DFT results

When ZnSr₂Ge in #11 is calculated with r2SCAN, the unit cell volume (Z = 2) is 238.6 Å³.
When Sn₄CoPd₂ in #12 is calculated with PBEsol, the unit cell volume (Z = 2) is 271.2 Å³ and the volume per atom is 19.37 Å³.
When NiNbF8 in C2/m is calculated with r2SCAN+U+rVV10, the unit cell volume is 244.8 Å³ and the number of atoms in the cell is 20.
We ran PBEsol on Cd₂SeTe in #160 and found that its unit cell volume (hexagonal axes) is 373.9 Å³ and its number of atoms in the cell is 12.